First-principles data

Formula & Space group & Case & Method & Remark & Result \\
\hline
ordered GaAs$_{0.5}$Sb$_{0.5}$ & P3m1, trigonal & - & GGA-PBEsol & - & frequency of the lowest Γ-point optical mode (negative values denote imaginary frequencies) 36.34 cm⁻¹ \\
C$_6$H$_6$BFO$_2$ & P2$_1$/c, monoclinic & - & r2SCAN+rVV10 & - & O 2p orbital occupancy per atom 4.9; occupied O 2p band center relative to the valence band maximum -4.34 eV; F 2p orbital occupancy per atom 5.3; occupied F 2p band center relative to the valence band maximum -5.48 eV \\
B$_{22}$P$_3$S$_4$ & P$\bar{3}$m1, trigonal & - & r2SCAN meta-GGA & - & G-modulus 50 GPa; Young's modulus (Y) 121 GPa \\
CaMgZn$_2$Al & I$\bar{4}$m2, tetragonal & (001) biaxial strain, ε = +1.5% & r2SCAN meta-GGA & - & unit-cell edge length a 4.347 Å; c lattice constant 11.07 Å; crystallographic density D$_x$ 3.527 g cm⁻³; ⟨d$_{NN}$⟩ 2.705 Å; minimum first-shell coordination distance d$_{min}$ of Zn 2.443 Å; distance from Zn to its farthest first-shell neighbor 2.667 Å \\
Cu$_2$Mg$_{0.25}$Mn$_{0.75}$SiSe$_4$ & Pmn2$_1$, orthorhombic & random solid solution & r2SCAN meta-GGA & - & average volume per atom 22 Å³ per atom \\
ScNiRuP$_2$ & I$\bar{4}$m2, tetragonal & - & r2SCAN meta-GGA & - & Bader volume averaged over Sc sites 10.7 Å^3; Bader volume averaged over Ni sites 11.1 Å^3; Bader volume averaged over Ru sites 15.7 Å^3; Bader volume averaged over P sites 15.5 Å^3 \\
ordered MnSe$_{0.5}$Te$_{0.5}$ & P3m1, trigonal & - & HSE06 hybrid DFT & not the ground state & shear modulus (VRH average) 13.68 GPa; Young's modulus (Voigt–Reuss–Hill average) 37.29 GPa; single-crystal elastic constant C11 64.88 GPa; single-crystal elastic constant C12 37.65 GPa; single-crystal elastic constant C13 33.69 GPa; single-crystal elastic constant C33 68.62 GPa \\
Ag$_{16}$Al$_8$B$_7$PSe$_{32}$ & P$\bar{4}$, tetragonal & - & r2SCANh & - & total magnetic moment per atom 0.0 μ_B/atom \\
AgInBr4 & P-42c & - & r2SCAN+rVV10 shifted to the HSE06 gap & - & real part of the refractive index at 589 nm with the electric field perpendicular to c 1.96; refractive index n$_c$ at 589 nm 1.97 \\
KAgSe & P4/nmm, tetragonal & electron transport & HSE06 with spin–orbit coupling & - & Seebeck coefficient at 300 K and a carrier concentration of 1e+18 cm⁻³ -289 μV/K; Seebeck coefficient at 300 K and a carrier concentration of 1e+19 cm⁻³ -118 μV/K; Seebeck coefficient at 300 K and a carrier concentration of 1e+20 cm⁻³ -32 μV/K \\
Ti$_3$Ta$_2$Al$_3$ & Immm, orthorhombic & - & r2SCAN meta-GGA & - & Bader volume averaged over Ti sites 12.6 Å^3; Bader volume averaged over Ta sites 20.7 Å^3; Bader volume averaged over Al sites 18.0 Å^3 \\
MgBeTe2 & Pmn21 & - & r2SCAN+rVV10 and r2SCAN & signs depend on the cell's orientation & piezo constant e15 -0.03 C m⁻²; piezo constant e24 0.02 C m⁻²; piezo constant e31 0.01 C m⁻²; piezo constant e32 -0.01 C m⁻²; piezo constant e33 -0.10 C m⁻² \\